[r²SCAN+rVV10] Pnma SrRuO3(100) on Cmce P(010): closest atomic contact across the interface = 1.73 Å, interfacial dipole = -1.24 eV
[r²SCAN+rVV10] TaC(100) [Fm3̄m] on GeSb₂Te₄(0001) [R3̄m]: closest atomic contact across the interface = 3.08 Å
[r²SCAN+rVV10] F-43m InP(100) on I-42d MgGeP2(001): closest atomic contact across the interface = 2.34 Å
[r²SCAN+rVV10] TiO₂(100) [P4₂/mnm] on BiAlO₃(112̄0) [R3c]: closest atomic contact across the interface = 1.87 Å